Computed values

r²SCAN predicts that ScZrAl2 in P4/mmm has a crystal density of 4.09 g/cm³.

rigid-ion Morse (force field) predicts that beta-aluminum titanate in Cmcm (remark: doubtful: it relaxed to a cell whose proportions differ from the given one's by over 8%) has a volume per atom of 10.2 Å³/atom.